{"compound": "GaZn₂AgSe₄", "space_group": "I4̄2m, tetragonal", "method": "r2SCAN meta-GGA", "heat of formation [eV per atom]": -0.69}
{"compound": "RhNaRb₂Cl₆", "space_group": "P3̄m1, trigonal", "system": "at a temperature of 300 K", "method": "r2SCAN+rVV10", "frequency at which the normalised accumulated lattice thermal conductivity for 100 nm crystallites reaches 50% [cm-1]": 35, "frequency at which the normalised accumulated lattice thermal conductivity for 100 nm crystallites reaches 90% [cm-1]": 134}